First-principles data

rubidium potassium erbium chloride (Rb2KErCl6) (P21/c) | r2SCAN+rVV10 (remark: 4f levels left out) | calculated Eg (direct) 6.23 eV
copper mercury oxide (Cu2HgO4) (I41/amd) | r2SCAN shifted to the HSE06 gap | refractive index at 589 nm (E ⊥ c) 3.10 | real part of the refractive index for E ∥ c at 589 nm 2.35
Au-In-Sn compound Au2InSn (R3m), (11-20)-oriented surface, 5.9-Å-thick slab | DFT-PBEsol | workfunction 4.39 eV
silver mercury fluoride (Ag3HgF7) (Cm) | DFT (r2SCAN) | E_hull 45 meV/atom | atomisation energy per atom 2.72 eV atom⁻¹ | mass density 6.53 g/cm³ | ΔEf with SOC -1.334 eV atom⁻¹
lanthanum gallium bismuth nitride (La7GaBi2N2) (I4/mmm) | r2SCAN+rVV10 | E_form -1.13 eV atom⁻¹
C2F6S (P21/m) | HSE06+D3(BJ) | calculated energy gap 6.79 eV
barium magnesium indium silicide (BaMg2InSi) (I4mm) | DFT (r2SCAN) | 400–700 nm absorption cross section per volume of a sphere in water in the small-particle limit 16 μm²/μm³ | 700–1350 nm absorption cross section per volume of a sphere in water in the small-particle limit 6.2 μm²/μm³
amorphous Si3N4-AlN (molar ratio 62.5:37.5) | r2SCAN+rVV10 (remark: a learned potential made the glass; this method failed its lab check; its conductivities tend to be low) | κAF(600 K) 1.90 W m-1 K-1
Ho-Pd-In compound HoPdIn (P-62m) | DFT (r2SCAN) | L* (CIELAB colour) 75 | a* (CIELAB colour) -2 | b* -2
plutonium hafnium oxide (Pu3HfO7) (Cmcm) | DFT (r2SCAN) | magnetisation μ0M 1.05 T | P(EF) 100 %
β-GaO2H | DFT (r2SCAN) | principal EFG component Vzz at the Ga site 2.71 ×10²¹ V/m² | η of the EFG at Ga 0.95 | Ga NQCC (absolute value) 11.2 MHz | highest pure quadrupole resonance frequency of gallium 6.37 MHz | principal EFG component Vzz at the H site 2.24 ×10²¹ V/m² | η of the EFG at H 0.07
Y-Pt-Ga compound Y4Pt3Ga16 (P4/mmm) | DFT (r2SCAN) | Fermi-level DOS projected onto Y 4d orbitals (per eV per Y atom) 0.25 | Fermi-level DOS projected onto Pt 5d orbitals (per eV per Pt atom) 0.14 | Fermi-level DOS projected onto Ga 4s orbitals (per eV per Ga atom) 0.067 | Fermi-level DOS projected onto Ga 4p orbitals (per eV per Ga atom) 0.14